Calculated properties

tetragonal CrFe<sub>2</sub>Ir (space group I-4m2) | DFT-r2SCAN | absorption cross section per unit volume of a small sphere in water from 400 to 700 nm: 8.8 μm²/μm³ | absorption cross section per unit volume of a small sphere in water from 700 to 1350 nm: 3.2 μm²/μm³
rhombohedral VP<sub>2</sub>Se<sub>6</sub> (space group R3) | r2SCAN+rVV10 | hull distance: 14 meV atom⁻¹ | E<sub>coh</sub>: 3.48 eV per atom | mass density: 4.42 g/cc
CoBO3 (space group R-3c), N on O's site | r2SCAN with HSE06 band edges | transition level ε(0/+1) measured from the VBM: 1.08 eV | transition level ε(0/+1) measured down from the CBM: 2.18 eV | transition level ε(−1/0) measured from the VBM: 2.76 eV | transition level ε(−1/0) measured down from the CBM: 0.50 eV
tetragonal Mo<sub>3</sub>B<sub>2</sub>(100)/cubic Al(100) interface | r2SCAN+rVV10 | ideal work of separation (W<sub>sep</sub>): 4.28 J/m² | shortest nearest-neighbor distance across the interface: 2.20 angstrom | contact potential difference Φ(film) − Φ(substrate): -0.446 eV
monoclinic YAgSn<sub>2</sub>S<sub>4</sub> (space group P2/m) | r2SCAN shifted to the HSE06 gap | calculated E<sub>onset</sub> − E<sub>g</sub>: 0.72 eV | photon energy at which the direct absorption coefficient reaches 10 μm⁻¹: 2.30 eV | coefficient of direct absorption for 589 nm light: 3.9 per μm | ideal solar cell efficiency for a 0.5 μm thick absorber with direct absorption only: 17.0 %
orthorhombic Zn<sub>4</sub>SeTe<sub>3</sub> (space group Cmmm) | DFT-PBEsol | B<sub>0</sub>: 68 GPa
anti-Ruddlesden-Popper Sr<sub>4</sub>Sb<sub>2</sub>O | HSE06+SOC | intrinsic carrier concentration at 900 K: 7.6e+15 cm^-3
trigonal SrCu<sub>2</sub>PbSb<sub>2</sub> (space group P-3m1) | DFT-PBEsol | mean density of states in a window of roughly ±0.2 eV centred on E<sub>F</sub>: 0.188 states/eV per atom | Hill-averaged shear modulus G<sub>H</sub>: 28.81 GPa | Hill-averaged Young's modulus: 74.07 GPa | elastic tensor component C<sub>11</sub>: 115.5 GPa | elastic tensor component C<sub>12</sub>: 54.43 GPa | elastic tensor component C<sub>13</sub>: 37.46 GPa